Calculated properties

With r²SCAN, we obtain for monoclinic Ca5Si2N6 [C2/m, #12] a highest directional κL at room temperature (r2SCAN) of 2.38 W m-1 K-1.